DFT results

AlGa2InP4 [Amm2] / PBEsol / volume of the conventional unit cell: 343.4 Å³ / number of formula units Z: 2 / volume per atom: 21.46 Å³
HgInSSb [Cm] / AM05 / volume of the conventional unit cell (8 atoms): 246.5 Å³
Cu9Ga2Sc [R-3m] / r2SCAN / volume of the conventional unit cell (hexagonal axes): 478.4 Å³ / number of formula units Z: 3
cubic caesium lead bromide [Pm-3m] / PBE / volume of the conventional unit cell (Z = 1): 216.6 Å³
Ni2Sc3Si3 [Cmcm] / r2SCAN / volume of the conventional unit cell (32 atoms): 499.5 Å³
CLi2Mg2S [P4mm] / PBEsol / volume of the conventional unit cell (Z = 1): 94.24 Å³
ordered Zr0.5Ti0.5Si2 [Amm2] / CHGNet 0.3.0 (machine-learned potential) / volume of the conventional unit cell: 187.2 Å³ / number of atoms in the cell: 12 / volume per atom: 15.60 Å³
Al3Cd2InO8 [R-3m] / HSE06 / volume of the conventional unit cell (hexagonal axes): 470.6 Å³ / number of atoms in the cell: 42
double perovskite Ba2ScTaO6 [Fm-3m] / LDA / volume of the conventional unit cell: 534.1 Å³ / number of atoms in the cell: 40
O16Se16SnZn31 [C2] / r2SCANh / volume of the conventional unit cell: 2122 Å³ / number of formula units Z: 2 / volume per atom: 16.58 Å³
BaSr [Pm-3m] / r2SCAN / volume of the conventional unit cell (2 atoms): 121.3 Å³
La2MnTiO6 [Fm-3m] / PBEsol / volume of the conventional unit cell: 452.0 Å³ / number of atoms in the cell: 40
B4Ti3 [Immm] / SevenNet-l3i5 (machine-learned potential) / volume of the conventional unit cell (Z = 2): 136.4 Å³
GaHf4InP2 [P-6m2] / r2SCAN / volume of the conventional unit cell (8 atoms): 158.1 Å³
GeNi4Zn3 [Fmmm] / PBEsol / volume of the conventional unit cell: 372.9 Å³ / number of formula units Z: 4 / volume per atom: 11.65 Å³
FeC2N2Se2 [C2/m] / r2SCAN+rVV10 (remark: not the ground state) / volume of the conventional unit cell (Z = 2): 253.1 Å³
Si3V [I4/mmm] / r2SCAN / volume of the conventional unit cell: 101.2 Å³ / number of atoms in the cell: 8
zircon (ZrSiO4) / PBE / volume of the conventional unit cell: 268.6 Å³ / number of formula units Z: 4
As2CaCu [Cmcm] / r2SCAN / volume of the conventional unit cell (16 atoms): 317.0 Å³ / volume per atom: 19.81 Å³
samarium(III) phosphate [P21/c] / HSE06+D3 / volume of the conventional unit cell (24 atoms): 278.6 Å³
Ba2Cu2Te [R-3m] / r2SCAN / volume of the conventional unit cell (hexagonal axes): 479.5 Å³ / number of atoms in the cell: 15
Cu2Ga2Ge [P-3m1] / r2SCAN / volume of the conventional unit cell (5 atoms): 77.47 Å³
SnPtO4 [Cmmm] / SevenNet-l3i5 (machine-learned potential) / volume of the conventional unit cell (Z = 2): 144.3 Å³
Ta2NbWSe8 [Pmm2] / r2SCAN+rVV10 / volume of the conventional unit cell: 264.4 Å³ / number of atoms in the cell: 12
GaNi2Pt [I-4m2] / MS-PBEl / volume of the conventional unit cell (8 atoms): 98.97 Å³
MoSe3Te3Zr2 [P3m1] / rVV10 / volume of the conventional unit cell: 241.1 Å³ / number of formula units Z: 1
As2FeNa2Zn [P-4m2] / MACE-MPA-0 (machine-learned potential) (remark: not the ground state) / volume of the conventional unit cell (Z = 1): 116.0 Å³
Al6Cu3Ru [P3m1] / LAK (remark: doubtful: the cell isn't fully relaxed) / volume of the conventional unit cell (Z = 1): 152.1 Å³
Au4Cs12K3 [Im-3m] / revTPSS / volume of the conventional unit cell (38 atoms): 3073 Å³
Cu6Ga4S9 [Cm] / LDA / volume of the conventional unit cell: 649.8 Å³ / number of atoms in the cell: 38
tungstia [P4/nmm] / PET-OMAD-S (machine-learned potential) / volume of the conventional unit cell: 111.3 Å³ / number of atoms in the cell: 8 / volume per atom: 13.91 Å³
Au8O3S [P-42m] / PBEsol / volume of the conventional unit cell (Z = 1): 222.5 Å³